- TlSO3Cl (space group R-3m): r²SCAN in-plane (ab) electron effective mass 3.4 m₀, electron effective mass m_e* along the c direction 0.69 m₀
- Sc3P2S (space group Immm), (001) surface: r²SCAN γ_surf 0.78 J m-2
- MgGeAs2 (magnesium germanium diarsenide) (space group I-42d), P = 3 GPa: r²SCAN lowest optical phonon frequency at Γ (imaginary shown as negative) 69.92 cm⁻¹
- Sc2Fe12P7 (space group Pm): r²SCAN (remark: metallic, and in good metals electrons carry most of the heat) θ_D 489 K, minimum lattice thermal conductivity 1.3 W m⁻¹ K⁻¹
- Rb2PbBr4 (space group Pbam): r2SCAN+rVV10 occupied Br 4p band centre relative to the VBM -1.48 eV
- Cu15Mg8MnO32 (space group C2/m): r2SCAN+U (remark: the magnetic order is undecided) maximum local magnetic moment 3.27 μB, volume magnetization μ_0M 0.07 T, energy of the lowest non-ferromagnetic order relative to the ferromagnetic state 0.0 meV per magnetic atom
- ZnTe (110)/Ba2CaWO6 (112) interface: r2SCAN+rVV10 with HSE06 band edges valence band offset E_v(ZnTe) − E_v(Ba2CaWO6) 2.63 eV, conduction band offset E_c(ZnTe) − E_c(Ba2CaWO6) 0.41 eV
- CdZnSn2As4 (space group I-4): r2SCAN+rVV10 mean phonon frequency 150 cm⁻¹, Debye temperature from the mean phonon frequency 288 K, largest phonon band gap 0 cm⁻¹, phonon zero-point energy E_ZP 27.9 meV atom⁻¹, isochoric specific heat capacity (298 K) 0.265 J g⁻¹ K⁻¹
- YCoZn2 (space group Cmcm): r²SCAN G 36.7 GPa, Young's modulus (Y) 95.1 GPa, Poisson ratio (ν) 0.30, volumetric mass density 6.76 g cm⁻³, bulk modulus (K) 75.2 GPa, elastic anisotropy index Aᵁ 1.6
- Sc6Sn2Si(10-10) surface (space group P-62m), slab thickness = 19.9 Å: HSE density of electronic states g(E) within roughly 0.2 eV on either side of the Fermi level 0.849 states/eV per atom
- alpha-SrSiO3 (space group C2/c), +1.2% biaxial strain in the (001) plane: GGA-PBEsol lowest optical phonon frequency at Γ (imaginary shown as negative) 83.08 cm⁻¹, ⟨ε_∞⟩ 2.798, orientationally averaged refractive index in the long-wavelength limit 1.673; vs measured: unstrained SrSiO3 (C2/c): refractive index = 1.599 (at 589 nm, in the basal plane)
- amorphous La50Hf28Nb22 oxide: r2SCAN with HSE06's shift (remark: a learned potential made the glass) calculated band gap energy by the Tauc method 4.787 eV, real part of the refractive index at 633 nm 2.078
- La5Sn3N (space group P63/mcm): r²SCAN volume per atom 29.7 Å3/atom
- TiFePdGa (space group F-43m): r²SCAN L* value 77, a* coordinate in CIELAB color space -2, CIE b* -2, colour coordinate C* (CIELAB) 3
- Na2TlYF8 (space group Pmmm): r²SCAN E(VB) − E(VB−1) 0.10 eV
- La2MgGeO6 (space group R-3), Zr on La's site: r2SCAN with HSE06 band edges ε(2-/3-) − E_v 5.64 eV
- FeGa (space group P6/mmm): r²SCAN volumetric mass density 6.98 g cm⁻³, formation energy ΔE_cp relative to the most competing phases -4 meV atom⁻¹, cohesive energy 3.87 eV atom⁻¹, total density of states (TDOS) at E_F 0.22 per eV per atom
- B2 TmZn: HSEsol cell parameter a 3.482 Å; vs measured: a = 3.516 Å (CsCl type, 298 K)
- Ir3Zn5 (space group Cmmm): r²SCAN ⟨q_Bader⟩(Ir) -0.79 e, ⟨q_Bader⟩(Zn) 0.47 e
- KBa3Bi4O12 (space group Pmm2): r2SCAN+rVV10 plasma energy along the a direction 3.55 eV, plasma frequency for light polarized along b 3.83 eV, Drude plasma frequency for E ∥ c 3.75 eV, largest principal plasma frequency 3.83 eV
- CaCuGa (space group Pnma): r²SCAN formation enthalpy -0.38 eV atom⁻¹
- FeCo6 (space group R-3): r²SCAN (ρλ)_max (worst transport axis) 6.65 ×10⁻¹⁶ Ω m², current spin polarization 52 %
- Nb3SeS3 (space group P63/m): r²SCAN ε_2^inter(3 eV) 10, ε_2^inter(5 eV) 10
- Ga4NP3 (space group P3m1), neutral P antisite on the Ga site (site 2 of 4), 32-atom cell, chemical potentials of the pure elements: vdW-DF (remark: doubtful: it includes the strain energy of another functional's geometry) formation energy E_f 1.89 eV